DFT results

compound	symmetry	functional	result
ScGa2In3N6	C2/m	PBEsol	volume of the conventional unit cell (Z = 2) 271.9 Å³
Si₂H₇N₃O₂	P-1	r2SCAN+D3(BJ)	unit cell volume 295.7 Å³; number of formula units Z 2
TiOsP	P-62m	PET-OMat-S (machine-learned potential)	volume of the unit cell (Z = 3) 126.5 Å³; volume per atom 14.06 Å³
IrAsO₅	P-1	r2SCAN+rVV10	conventional cell volume 138.9 Å³; number of formula units Z 2